First-principles data

crystal	symmetry	functional	result
zinc-blende GaAs	F-43m	PBEsol	cell volume 181.7 Å³; number of formula units Z 4
CdAs2	I4122	r²SCAN	unit cell volume 305.3 Å³; number of atoms in the cell 12
Pb2SSe	Pmn21	r²SCAN	conventional cell volume 225.7 Å³; number of formula units Z 2; volume per atom 28.22 Å³
Li2Ag	P6/mmm	PBEsol	unit cell volume (3 atoms) 46.84 Å³
Sc4Cu2AgGa	R-3m	r²SCAN	conventional cell volume (hexagonal axes, 24 atoms) 436.6 Å³
Sm2Mn2O7	Fd-3m	r²SCAN	unit cell volume 1016 Å³; number of formula units Z 8; volume per atom 11.54 Å³
half-Heusler TaFeSb	-	r2SCAN+rVV10	unit-cell volume (12 atoms) 205.1 Å³
GaAlP2	P-4m2	r²SCAN	unit-cell volume 81.49 Å³; number of formula units Z 1
InGa2Sb3	P3m1	PBEsol	volume of the unit cell (Z = 1) 183.5 Å³
Al3BP3Sb	Amm2	PET-OMat-S (machine-learned potential)	volume of the conventional unit cell (Z = 2) 325.6 Å³; volume per atom 20.35 Å³
Ba2Ni2In	R-3m	PBEsol	conventional cell volume (hexagonal axes) 483.4 Å³; number of atoms in the cell 15
La6SiP2Se3	C2/m	r2SCAN+rVV10	unit cell volume 682.3 Å³; number of formula units Z 2